At the r2SCAN meta-GGA level, Y on Al's site in α-Al2O3 (R-3c) (remark: at or just beyond a band edge in HSE06) shows a (0/-1) acceptor level above the valence band of 7.53 eV.
In the lab, O2Si (alpha, P3121) shows a formation enthalpy of -910.94 kJ/mol (298 K). At the r²SCAN+rVV10 level, moganite (O2Si) shows a ΔH_f of -3.05 eV per atom.
At the HSE06 hybrid DFT level, a neutral Ni monovacancy in Br3FrNi (P6_3/mmc) (vs. pure elements, 30 atoms/cell) (remark: doubtful: it includes the strain energy of another functional's geometry) shows a formation energy E_f of 5.29 eV.
According to r²SCAN+rVV10, Co3IrNi2 (P2/m) has a ΔH_f of 0.03 eV per atom.
At the vdW-DF-cx level, GaIr3 (Cmmm) shows an electronic density of states near the Fermi level (within about 0.2 eV) of 0.744 states/eV per atom and an average band velocity magnitude at E_F of 4.824 10⁵ m/s.
At the r²SCAN+rVV10 level, Pca21 PtGeSe(010) on P-4m2 CdZnTe2(001) [zincblende (100)] shows a work of separation of 0.810 J/m², a d_min (film–substrate) of 2.57 Å and an interface dipole of 0.650 eV.
According to r2SCAN meta-GGA, CuF6Rh (C2/m) (33% unlike-species pairs, C2/m ordering) has a highest spin magnetic moment among all atomic sites of 1.035 μB.
According to r2SCAN meta-GGA, Cu2Lu (Imma) has a single-crystal elastic constant C11 of 149 GPa, a single-crystal elastic constant C12 of 69.4 GPa, a single-crystal elastic constant C13 of 103 GPa, a single-crystal elastic constant C22 of 133 GPa, a single-crystal elastic constant C23 of 70.7 GPa and a single-crystal elastic constant C33 of 145 GPa.
At the r²SCAN+rVV10 level, a randomly mixed alloy of Mo0.5Nb0.5Se2 (P6_3/mmc) shows an average nearest-neighbor distance d(Mo–Se) of 2.54 Å and an average nearest-neighbor distance d(Nb–Se) of 2.59 Å.
At the DFT (PBEsol) level, Cu2Pt2Zn (R-3m) shows a volume per atom of 13.4 Å³/atom.
According to r²SCAN+rVV10, Ho3Na4Se8Tm (R-3m) has a Tm–Se nearest-neighbor distance of 2.83 Å, a Ho–Se nearest-neighbor distance of 2.84 Å and a Na–Se nearest-neighbor distance of 2.99 Å.
At the r²SCAN+rVV10 shifted to the HSE06 gap level, HfO6Rb2Sb2 (C2/m) shows a n_∞ of 1.86, an optical permittivity ε_opt of 3.45, an index of refraction n for 589 nm light of 1.91, a static electronic birefringence of 0.091, a birefringence value (Δn) at λ = 589 nm of 0.107 and an Abbe number V_d of 24.